Formula  Symmetry  Method  Total spin moment per formula unit [μB]
FeCuZn  Pbcm  DFT (r2SCAN)  0.00
C51O  R3  hybrid DFT (HSE06)  0.00
CoCuAl₂  P4/mmm  DFT-PBEsol  0.21
CsLaCdSe₃  Cmcm  r²SCAN+rVV10  0.00
Ba3N2  R-3c  r²SCAN+rVV10  0.00
FeO(OH)  R3m  r²SCAN+rVV10  0.00
Bi₄NbO₇Cl₃  Cm  r²SCAN+D4  0.00
La2MnAl3  P63/mmc  DFT (r2SCAN)  0.00
Ga6Al10B  R3m  DFT (r2SCAN)  0.00
ZrNbSb  I4/mmm  DFT (r2SCAN)  0.00
LaNiB₃O₇  Cmme  r²SCAN+U  0.00
Cs₃Bi₂UTe₆  C2/m  r²SCAN+rVV10  0.00
CsCu₂AuSe₂  C2/m  DFT-PBE  0.00
CuPdVO₆  P4̄2₁m  DFT (r2SCAN)  0.00
USbTe  P4/nmm  HSE03  2.69
Th2Ni17  R-3m  DFT (r2SCAN)  7.17